| Formula | Symmetry | Method | Density of electronic states g(E) within roughly 0.4 eV on either side of the Fermi level [states/eV per atom] |
|---|---|---|---|
| Ta10Nb2Ru3 | Cm | HISS | 0.498 |